compound & symmetry & functional & result \\
\hline
Y3HfO & Pm-3m & r2SCAN & cell volume (5 atoms) 112.4 Å³ \\
ZrMo3Se2Te6 & P3m1 & rVV10 & volume of the unit cell (12 atoms) 315.9 Å³ \\
Gd2ZrO5 & C2/c & r2SCAN & unit-cell volume (Z = 4) 449.6 Å³ \\
NiGe2 & Pnnm & PBEsol & conventional cell volume 90.52 Å³; number of formula units Z 2; volume per atom 15.09 Å³ \\